DFT results

## Mg30SiTe32 (Cm)
r2SCAN+rVV10 results
cell volume V: 4208 Å³
number of atoms in the cell: 126

## Cu2MgI4 (I-42m)
PBEsol+D3(BJ) results
cell volume V (Z = 2): 415.8 Å³